Formula, Symmetry, Case, Theory, Remark, Result
CaV3O13P3, P2_1, -, r²SCAN+U, -, volume 12.0 Å³ per atom
Ir2O2F3 (110), C2/c, 8.7 Å slab, HSE06, doubtful, surface electron affinity 5.89 eV